DFT results

Task: estimate the r2SCAN+U result for scandium chromium oxide (Sc3CrO6) (space group R-3) (at a temperature of 600 K).
Answer: 100 × F_cubic/F_harmonic at classical thermal displacements 19, four-phonon percentage of the total scattering rate of heat-carrying phonons 5 and wave-like tunneling share of κL in percent 12

Task: estimate the r2SCAN+rVV10 result for Ba3Sc2Bi4 intermetallic (space group C2/m) (at a temperature of 300 K).
Answer: 100 × F_cubic/F_harmonic at classical thermal displacements 22, four-phonon percentage of the total scattering rate of heat-carrying phonons 11 and wave-like tunneling share of κL in percent 5

Task: estimate the r2SCAN meta-GGA result for strontium calcium oxide (Sr4CaO5) (space group I4/m) (at a temperature of 300 K).
Answer: 100 × F_cubic/F_harmonic at classical thermal displacements 15, four-phonon percentage of the total scattering rate of heat-carrying phonons 10 and wave-like tunneling share of κL in percent 6

Q: What does r2SCAN+rVV10 give for stannite-type Cu2HgSnTe4 (at a temperature of 300 K)?
A: The 100 × F_cubic/F_harmonic at classical thermal displacements is 23, the four-phonon percentage of the total scattering rate of heat-carrying phonons is 22 and the wave-like tunneling share of κL in percent is 3.

Q: What does r2SCAN+rVV10 give for In2GeS (space group I-42d) (at a temperature of 600 K)?
A: The 100 × F_cubic/F_harmonic at classical thermal displacements is 28, the four-phonon percentage of the total scattering rate of heat-carrying phonons is 33 and the wave-like tunneling share of κL in percent is 5.

Task: estimate the r2SCAN+rVV10 result for AsS2 (space group P21) (at a temperature of 600 K).
Answer: 100 × F_cubic/F_harmonic at classical thermal displacements 23, four-phonon percentage of the total scattering rate of heat-carrying phonons 12 and wave-like tunneling share of κL in percent 17

Q: What does r2SCAN+rVV10 give for Sb2S3 (space group C2/m) (at a temperature of 300 K)?
A: The 100 × F_cubic/F_harmonic at classical thermal displacements is 18, the four-phonon percentage of the total scattering rate of heat-carrying phonons is 15 and the wave-like tunneling share of κL in percent is 14.

Task: estimate the r2SCAN+U result for Mn-cordierite (Mn2Al4Si5O18) (at a temperature of 300 K).
Answer: 100 × F_cubic/F_harmonic at classical thermal displacements 13, four-phonon percentage of the total scattering rate of heat-carrying phonons 10 and wave-like tunneling share of κL in percent 15